Simulation summary

r2SCAN meta-GGA run on AgZn6Al2 (space group C2/m, No. 12) finished: states at the Fermi level per eV per atom of its element (Ag 4d) = 0.041, states at the Fermi level per eV per atom of its element (Zn 3d) = 0.006, states at the Fermi level per eV per atom of its element (Al 3p) = 0.33
r2SCAN+rVV10 run on C12H28O4P2S4 (space group P-1, No. 2) finished: volume = 10.0 Å³/atom